When Li2CeTmSe4 (space group No. 10) is calculated with DFT (r2SCAN), the site-projected moment m(Ce), neglecting Tm-4f moments is 1.01 Bohr magnetons.